Within GFN1-xTB (tight binding), rhombohedral Al2Ga5InP8 (R3m) is found to have a unit cell volume (hexagonal axes) of 1081 Å³ and a number of atoms in the cell of 48. cubic TiNa2TeO6 (Fm-3m) was studied in DFT-r2SCAN, where its volume of the unit cell (40 atoms) equals 451.8 Å³ and its volume per atom equals 11.30 Å³. monoclinic GaIn2Te3 (C2/m) was studied in MACE-MPA-0 (machine-learned potential), where its volume of the conventional unit cell (24 atoms) equals 704.9 Å³. tetragonal NdOCl (P4/nmm) was studied in DFT-PBEsol, where its cell volume V equals 104.9 Å³, its number of atoms in the cell equals 6 and its volume per atom equals 17.48 Å³.